DFT results

NbWC [R3m] | r²SCAN | conventional cell volume (hexagonal axes): 119.0 Å³ | number of formula units Z: 3
rubidium auride [Cmcm] | r²SCAN | conventional cell volume: 288.2 Å³ | number of formula units Z: 4
Cu [Fm-3m] | SevenNet-l3i5 (machine-learned potential) | conventional cell volume: 47.16 Å³ | number of atoms in the cell: 4
Ti4MnAl3 [P4/mmm] | GGA-PBEsol | conventional cell volume (Z = 1): 119.9 Å³
Ta3W2 [C2/m] | r²SCAN | conventional cell volume: 340.6 Å³ | number of formula units Z: 4 | volume per atom: 17.03 Å³
GaAlN2 [P3m1] | revPBE+D3(BJ) | conventional cell volume (4 atoms): 43.41 Å³
Na2HfAs2 [P-3m1] | GGA-PBEsol | conventional cell volume (5 atoms): 112.8 Å³
CsErTe2 [R-3m] | HISS (remark: not the ground state) | conventional cell volume (hexagonal axes, 12 atoms): 467.7 Å³